DFT results

1. LiAg2AsSe4 in No. 82: HSE06 hybrid DFT volume of the conventional unit cell 406.9 Å³, number of formula units Z 2